Calculations on Mo1 P2 Rh1 (P6₃/mmc, #194) with r2SCAN meta-GGA yield a formation energy of -0.7 eV/atom.
Calculations on Ba4 Cu1 Rh3 (Pmm2, #25) with r2SCAN meta-GGA yield a magnetic moment of 0.1 μB/atom.
With r2SCAN+rVV10, we obtain for the Ag1 Ba1 F1 Te1(102) surface (P4/nmm, #129) (terminated by AgF over Te, from the bulk band edges) a surface electron affinity of 2.1 eV.
Calculations on beta-NaFeO2-type ZnGeN₂ with r2SCAN with independent particles and HSE06's gap, at long wavelengths yield a long-wave birefringence by independent particles of 0.017 and a long-wave refractive index by independent particles of 2.23. Measurements on ZnGeN2 (Pna21) find a refractive index of 2.34 (film, at 632.8 nm, in the basal plane, TM guided mode, assumed to be n_y).
Calculations on As2 Rh3 Sr2 (C2/m, #12) with r2SCAN meta-GGA yield a field gradient Vzz (Sr) of -7.62 ×10²¹ V/m², a field gradient's asymmetry (Sr) of 0.63, a quadrupole coupling size (Sr) of 56.2 MHz, a highest NQR line (Sr) of 9.06 MHz, a field gradient Vzz (As) of -6.72 ×10²¹ V/m² and a field gradient's asymmetry (As) of 0.53.
With r2SCAN+rVV10 shifted to the HSE06 gap, we obtain for Ag1 Cl6 Th1 Tl1 (P-31c, #163) an onset of direct absorption at 1 per μm of 5.10 eV, a computed onset above band gap of 0.31 eV, an onset of direct absorption at 10 per μm of 5.34 eV, a direct absorption at 589 nm of 0.00 per μm and an efficiency of an ideal solar cell 0.5 μm thick by direct absorption of 0.0 %.
With r2SCAN+rVV10, we obtain for Ba2 Br1 H1 O1 (P3m1, #156) a mean on site force constant (Ba) of 99 N/m, a mean on site force constant (O) of 78 N/m, a mean on site force constant (H) of 42 N/m and a mean on site force constant (Br) of 40 N/m.
Calculations on F2 O4 V3 (Pmn2₁, #31) with r2SCAN+U yield an electron density of states mass of 5.5 m_e, an effective density of conduction states at 300 K of 3.2e+20 per cm³, a distance to the next conduction band of its spin of 0.00 eV, a distance to the conduction bottom of the other spin of 1.26 eV, a hole mass of 4.0 m_e and a hole density of states mass of 3.2 m_e.
Calculations on Ge1 K2 S4 U1 (P2/m, #10) with r2SCAN+rVV10 shifted to the HSE06 gap yield a computed onset above band gap of 0.29 eV, an onset of direct absorption at 10 per μm of 2.84 eV, a direct absorption at 589 nm of 0.00 per μm and an efficiency of an ideal solar cell 0.5 μm thick by direct absorption of 10.2 %.
Calculations on Cu1 O8 Tb1 W2 (P-1, #2) with r2SCAN shifted to the HSE06 gap (remark: 4f levels left out) yield an onset of direct absorption at 1 per μm of 2.81 eV, a computed onset above band gap of 0.04 eV, an onset of direct absorption at 10 per μm of 2.97 eV, a direct absorption at 589 nm of 0.00 per μm and an efficiency of an ideal solar cell 0.5 μm thick by direct absorption of 6.8 %.
Calculations on B1 Hf5 N4 (I4/m, #87) with DFT (PBEsol) yield a density of states within about 0.4 eV of the Fermi level of 0.249 states/eV per atom.
With r2SCAN+rVV10 with HSE06 band edges, we obtain for a strontium vacancy (V_Sr) in Ca1 Se1 Sr1 Te1 (R3m, #160) (in the growth limit that most favours this defect) a formation energy with Fermi level in mid gap of 0.86 eV.
Calculations on Co3 Fe2 Ge1 (P-3m1, #164) with r2SCAN meta-GGA yield a rms displacement along one axis at 298 K (Fe) of 0.061 Å, a rms displacement along one axis at 298 K (Co) of 0.062 Å and a rms displacement along one axis at 298 K (Ge) of 0.064 Å.
With HSE06 hybrid DFT, we obtain for Ag1 Au2 Ni1 Pd2 (P3m1, #156) (remark: doubtful) a spin polarisation near the Fermi level of -0.70 %.
With r2SCAN meta-GGA, we obtain for Co3 Sn4 (C2/m, #12) a log moment slope with log volume of 2.02 and a hydrostatic bulk modulus of 97.4 GPa.
Calculations on the Ag2 F5 Rh1(010) surface (Cmcm, #63) (terminated by 2 F over 2 Ag) with r2SCAN meta-GGA yield a filled surface states above valence top of 0.28 eV and a tensile surface stress averaged over directions of -0.3 N/m.
With HSE06 hybrid DFT, we obtain for interstitial gallium (Gaᵢ) in Al1 As8 Ga7 (F-43m, #216) (remark: further charges may be stable) a transition level above valence band (+1/0) of 1.46 eV and a transition level below conduction band (+1/0) of 0.00 eV.
With r2SCAN+rVV10, we obtain for cubic LaSn₃(111) deposited on WC-type ZrTe(11-20) a work of separation of 1.23 J/m², a shortest distance across of 2.90 Å and a contact potential of 0.10 eV.
With r2SCAN+SOC, we obtain for Ca2 Mg1 S3 (P-3m1, #164) a computed smallest direct gap of 3.784 eV.
With r2SCAN+U, we obtain for Fe1 Li4 O12 W3 (P2, #3) a sizes of spin moments (with spin-orbit coupling, Fe) of 3.43 μB and a net spin moment (with spin-orbit coupling) of 4.00 μB per formula unit.
With Boltzmann equation in r2SCAN, we obtain for Bi1 Pt1 Sc1 (F-43m, #216) (remark: without scattering by electrons) a ratio of the best direction's lattice thermal conductivity to the worst's at 300 K by the Boltzmann equation in r2SCAN of 1.00, a lattice thermal conductivity in its worst direction at 300 K by the Boltzmann equation in r2SCAN of 12.02 W/(m K) and a mean lattice thermal conductivity in r2SCAN at 300 K of 12.0 W/(m K).
With r2SCAN+rVV10, we obtain for Pnma SrZnO2(100) on P-6c2 BaTiSi3O9(0001) a shortest distance across of 1.60 Å and an interface dipole of -1.82 eV.
With r2SCAN+U, we obtain for NiTeO4 (Pnc2) a largest altermagnetic splitting of 0.22 eV, a mean altermagnetic splitting of 0.034 eV and a lead of the best altermagnetic order over the best other of 1.5 meV per magnetic atom.
With r2SCAN with HSE06 band edges, we obtain for interstitial tantalum (Taᵢ) in Mg1 O6 Ta2 (Pbcn, #60) (in the growth limit that most favours this defect) (remark: further charges may be stable) a formation energy with Fermi level at valence band top (charge +3) of -8.59 eV, a formation energy with Fermi level at valence band top (charge +2) of -4.19 eV, a formation energy with Fermi level at valence band top (charge +1) of 0.38 eV and a formation energy with Fermi level at valence band top (charge 0) of 5.18 eV.